Calculated properties

formula & symmetry & method & result \\
\hline
rhombohedral PbCd$_2$I$_6$ & #160 & PBE+D3(BJ) & cell volume (hexagonal axes) 1008 Å³; number of atoms in the cell 27 \\
tetragonal BeAl$_2$SiN$_4$ & #82 & r²SCAN+rVV10 & cell volume (16 atoms) 149.3 Å³; volume per atom 9.330 Å³ \\
tetragonal Rb$_2$KVO$_8$ & #121 & DFT-r2SCAN & cell volume 366.8 Å³; number of atoms in the cell 24 \\
tetragonal TiW$_2$Mn & #129 & DFT-r2SCAN & cell volume 116.6 Å³; number of formula units Z 2; volume per atom 14.58 Å³ \\
orthorhombic Pd$_2$Zn & #62 & DFT-r2SCAN & cell volume (Z = 4) 172.0 Å³ \\
anti-CdCl2-type Cs$_2$O & #166 & r²SCAN+D3(BJ) & cell volume (hexagonal axes, 9 atoms) 294.4 Å³ \\
rhombohedral ErOF & - & MACE-MPA-0+D3(BJ) (machine-learned potential) & cell volume (hexagonal axes) 232.3 Å³; number of formula units Z 6 \\
trigonal KInMo$_2$O$_8$ & #164 & DFT-HSE06 & cell volume (12 atoms) 218.7 Å³ \\